Calculated properties

ErTaO4 in C2/c, at 300 K by r²SCAN -> frequency below which phonons contribute 50% of κ_L in 100 nm grains 86 cm⁻¹, frequency below which phonons contribute 90% of κ_L in 100 nm grains 365 cm⁻¹
Cu₃YAs₂ in P3̄m1, trigonal by GGA-PBEsol -> average volume per atom 15.7 Å³/atom
Ba2FeNbO6 in P63/mmc by HSE -> calculated smallest valence-to-conduction band separation at the same k-point 2.76 eV
ordered HfSi₀.₅Ge₀.₅O₄ in I4̄m2, tetragonal by GGA-PBEsol -> direction-averaged optical dielectric constant 4.161, zero-frequency electronic refractive index (directional average) 2.040, birefringence Δn (n_e − n_o) 0.087
anti-CdI2-type Ti2O in P-3m1 by optB86b-vdW -> formation energy per atom -1.95 eV/atom
ScSn3Bi5 in P1 by r2SCAN+rVV10 -> ρ 8.60 g/cm3, E_hull (compound itself excluded from the hull) 64 meV atom⁻¹, E_coh 3.17 eV/atom, D(E_F) 0.38 per eV per atom
Al₃Rh₂Mn in P4/mmm, tetragonal, on the lattice of MnCo2Al3 by GGA-PBEsol -> density of electronic states g(E) within roughly 0.2 eV on either side of the Fermi level 0.462 states/eV per atom, spin polarization ratio near the Fermi energy -65.80 %, maximum local spin moment 1.494 μ_B
C9H11MnN9O2 in C2/c by r2SCAN+rVV10 -> electron effective mass at 5° from the c axis 8.2 m_e, conduction-band effective mass along b 25 m_e, electron effective mass m* along a direction tilted 5° from the reciprocal axis a* 42 m_e
Ti₂NiAg₂Se₆ in P3̄1m, trigonal by r²SCAN -> electron effective mass for density of states calculations 3.6 m_e, effective conduction band density of states (300 K) 1.7e+20 cm^-3, energy separation to the next conduction band of the same spin 0.02 eV, m_h 0.43 m_e, hole DOS mass m_dh 0.81 m_e, valence-band effective DOS at 300 K 1.8e+19 cm^-3
half-Heusler IrTiSb by r²SCAN -> E_above_hull 0.0 meV atom⁻¹, E_coh 5.72 eV/atom, ρ 10.4 g/cm3, formation energy with SOC -0.925 eV/atom
Ni₇AsP₂ in I4/mmm, tetragonal by r²SCAN -> 3p-projected electron count per P site in the occupied bands 3.9, centre of gravity of the occupied P 3p states with respect to the Fermi energy -5.93 eV
TeSe₂ in R3̄m, rhombohedral, F on the Se site (F_Se), in the growth that favours it most by r2SCAN+rVV10 with HSE06 band edges -> formation energy at the VBM for charge state +1 0.15 eV, formation energy at the VBM for charge state 0 0.56 eV, formation energy at the VBM for charge state -1 1.36 eV
HgAcCsTe₃ in Cmcm, orthorhombic by r2SCAN+rVV10 -> zz component of the Cs electric-field-gradient tensor in its principal axis system -0.62 ×10²¹ V/m², asymmetry parameter η of the Cs EFG tensor 0.40, size of the Cs NMR quadrupolar coupling C_Q 0.052 MHz, highest NQR transition frequency for Cs 0.011 MHz, zz component of the Ac electric-field-gradient tensor in its principal axis system 6.65 ×10²¹ V/m²
ordered Ba₀.₅Sr₀.₅Sb in P6̄2m, hexagonal by r2SCAN+rVV10 -> hole effective mass m_h* in the (001) plane 0.77 m_e, hole mass parallel to the c-axis 0.43 m_e
PbBAsO₅ in P3₁, trigonal by r²SCAN -> u_rms of Pb along c at 298 K 0.099 angstrom, Pb RMS displacement ⊥ c at 298 K 0.109 angstrom, u_rms of B along c at 298 K 0.075 angstrom, B RMS displacement ⊥ c at 298 K 0.086 angstrom, u_rms of As along c at 298 K 0.070 angstrom, As RMS displacement ⊥ c at 298 K 0.084 angstrom
La2Pd5Au12 in R-3m by r²SCAN -> average volume per atom 19.0 Å³/atom
Na8Pd4TeS7 in Pm by rev-vdW-DF2 -> magnetic moment per atom 0.00 Bohr magnetons per atom
Rh₆NiCr₂ in C2/m, monoclinic by r²SCAN -> zz component of the Cr electric-field-gradient tensor in its principal axis system -1.00 ×10²¹ V/m², asymmetry parameter η of the Cr EFG tensor 0.40, size of the Cr NMR quadrupolar coupling C_Q 3.62 MHz, highest NQR transition frequency for Cr 1.86 MHz, zz component of the Ni electric-field-gradient tensor in its principal axis system -1.73 ×10²¹ V/m², asymmetry parameter η of the Ni EFG tensor 0.38
Pt₂RhMg₃ in P3̄m1, trigonal by r²SCAN -> ε_1 at 633 nm -12, optical dielectric constant (imaginary part, 633 nm) 19
AuKS₂ in P4/mbm, tetragonal by the Bethe-Salpeter equation (on r2SCAN's bands) -> BSE binding energy of the lowest singlet exciton 0.536 eV, exciton singlet–triplet splitting 196.9 meV, splitting between the lowest singlet and the first non-dark singlet 177 meV
YScO₃ (yttrium scandate) in Ibca, orthorhombic, Pm on the Y site (Pm_Y), site 8e at 0 0.25 0.04 by r2SCAN with HSE06 band edges (remark: further charges may be stable; 4f levels left out) -> acceptor level (1−/0) above E_v 5.18 eV, acceptor level (1−/0) below E_c 0.43 eV, double acceptor level (2−/1−) above E_v 5.25 eV, double acceptor level (2−/1−) below E_c 0.37 eV
AuCoS₂ in R3̄m, rhombohedral by r2SCAN with spin–orbit coupling (remark: The undoped crystal's own electrons and holes change the coefficient by 10 μV/K or more up to 10¹⁹ per cm³ at 600 K and up to 10²⁰ at 900 K, and the second set's often at heavier doping and lower temperature too. Those values, of which some even have their sign reversed, hang on the gap, and on giving electrons and holes the same relaxation time. r2SCAN usually makes a gap too narrow. HSE06 gives these bands a gap of 1.19 eV) -> intrinsic Seebeck coefficient along the a axis at 300 K -408 μV K⁻¹, intrinsic Seebeck coefficient along the a axis at 600 K -269 μV K⁻¹, intrinsic Seebeck coefficient along the a axis at 900 K -213 μV K⁻¹, undoped c-axis Seebeck coefficient at 300 K -200 μV K⁻¹, undoped c-axis Seebeck coefficient at 600 K -157 μV K⁻¹, undoped c-axis Seebeck coefficient at 900 K -135 μV K⁻¹
CdTe (cadmium telluride) in P6₃/mmc, hexagonal by LDA -> density of electronic states g(E) within roughly 0.2 eV on either side of the Fermi level 0.255 states/eV per atom, avg. Fermi velocity v_F 5.017 10⁵ m/s
Y5ZnTe4 in I4/m by r2SCAN+rVV10 -> zz component of the Zn electric-field-gradient tensor in its principal axis system -0.47 ×10²¹ V/m², asymmetry parameter η of the Zn EFG tensor 0.00, size of the Zn NMR quadrupolar coupling C_Q 1.38 MHz, highest NQR transition frequency for Zn 0.413 MHz, zz component of the Te electric-field-gradient tensor in its principal axis system 4.90 ×10²¹ V/m², asymmetry parameter η of the Te EFG tensor 0.46